Nb6MoCo5 (space group Immm) by r²SCAN -> conventional cell volume 360.0 Å³, number of atoms in the cell 24
VTaS4 (space group P2/c) by HSE -> conventional cell volume (Z = 2) 217.9 Å³, volume per atom 18.16 Å³
zinc-blende gallium(III) nitride by GGA-PBEsol -> conventional cell volume 90.92 Å³, number of formula units Z 4
NaCuTiSe3 (space group Cmcm) by r²SCAN -> conventional cell volume (24 atoms) 493.9 Å³
rhombohedral molybdenum(IV) sulfide by GFN1-xTB (tight binding) (remark: doubtful: it relaxed to a cell whose proportions differ from the given one's by over 8%) -> conventional cell volume (hexagonal axes, Z = 3) 160.1 Å³
CsLi3S2 (space group P-3m1) by r²SCAN -> conventional cell volume 193.9 Å³, number of formula units Z 1
Ta2Nb4Mo3W3 (space group I4/mmm) by GGA-PBEsol -> conventional cell volume 393.5 Å³, number of atoms in the cell 24
Mg2GeSiN4 (space group P21) by r²SCAN -> conventional cell volume 178.4 Å³, number of formula units Z 2
Ag2SnSe2Te (space group Cmc21) by GAM -> conventional cell volume (24 atoms) 795.8 Å³, volume per atom 33.16 Å³
YScNb18V18C38 (space group R-3) by r²SCAN -> conventional cell volume (hexagonal axes) 2348 Å³, number of atoms in the cell 228, volume per atom 10.30 Å³
NbRuRhCu (space group Pmmm) by GGA-PBEsol -> conventional cell volume (Z = 1) 55.15 Å³
Ga2AlP3 (space group P3m1) by PET-OMAD-S+D3(BJ) (machine-learned potential) -> conventional cell volume (6 atoms) 118.1 Å³, volume per atom 19.69 Å³